Computed values

We ran PBE+D3(BJ) on trigonal WMoSe3Te (P3m1, No. 156) and found that its unit cell volume is 125.0 Å³ and its number of formula units Z is 1. We ran DFT-r2SCAN on tetragonal RuNi2Ge3 (P4/mmm, No. 123) and found that its unit cell volume (6 atoms) is 77.94 Å³. We ran DFT-PBE on orthorhombic BiSeI (bismuth selenoiodide) (Pnma, No. 62) and found that its unit cell volume is 451.8 Å³, its number of atoms in the cell is 12 and its volume per atom is 37.65 Å³. We ran DFT-PBEsol on rhombohedral BSiPN4 (R3, No. 146) and found that its unit cell volume (hexagonal axes, 21 atoms) is 249.7 Å³. We ran DFT-HSE06 on HgIn2Se2 (R-3m) and found that its unit cell volume (hexagonal axes, Z = 3) is 523.4 Å³. When RbGaBP2O8(OH) (P21/c) is calculated with DFT-r2SCAN, the unit cell volume (Z = 4) is 730.2 Å³ and the volume per atom is 12.17 Å³. We ran r2SCAN+rVV10 on monoclinic Ag4Br3Cl2 (C2/c, No. 15) and found that its unit cell volume (36 atoms) is 856.8 Å³. When WZnAl2 (Pmm2) is calculated with PET-OMAD-S (machine-learned potential), the unit cell volume is 59.58 Å³, the number of atoms in the cell is 4 and the volume per atom is 14.89 Å³.